1. Th2AsBr2 (P-3m1): r2SCAN+rVV10 energy above the hull (EAH) 0.0 meV atom⁻¹, cohesive energy 5.40 eV/atom, Fermi-level density of states 0.34 per eV per atom, γ_bare 4.00 mJ/(mol K²), calculated density 7.66 g/cm^3, formation enthalpy with spin-orbit coupling -1.642 eV/atom
2. Ca2Ge4NiRh3 (No. 115): DFT-r2SCAN energy above the hull (EAH) 106 meV atom⁻¹, cohesive energy 4.75 eV/atom, Fermi-level density of states 0.58 per eV per atom, γ_bare 13.6 mJ/(mol K²), calculated density 6.99 g/cm^3